Computed values

PBE+D3(BJ) predicts that orthorhombic AlB7N8 (Imm2) has a unit-cell volume of 303.5 Å³, a number of formula units Z of 2 and a volume per atom of 9.483 Å³.
PET-OMAD-S (machine-learned potential) predicts that cubic Na4HCl3 (Pm-3m) has a unit cell volume (Z = 1) of 167.2 Å³.